Computed values

Crystal & Functional & Remark & Base-10 logarithm of the doping limit per cm³ \\
\hline
GaSe:Be ([Be] = 10^18 cm⁻³, growth temperature 600 °C, anion share 1) & VASP (PBEsol) & in holes, at the solubility limit & 16.91 \\
SnS:Tl ([Tl] = 10^20.4 cm⁻³, growth temperature 300 °C, anion share 1) & VASP (PBEsol with hybrid band edges) & in holes, at the solubility limit & 19.97 \\
MoS$_2$:P ([P] = 10^17.85 cm⁻³, growth temperature 680 °C, anion share 0.65) & VASP (PBEsol with hybrid band edges) & in holes, at the solubility limit & 15.96 \\
crystal of BAs with beryllium doping of 10^18.85 per cm³, thermally annealed at 700 °C following 900 °C growth at anion share 0.5 under hydrogen at 10^−1 bar & HSE06 (33% exact exchange in cubic BN) defect energies in mass action & in holes, at the solubility limit & 19.02 \\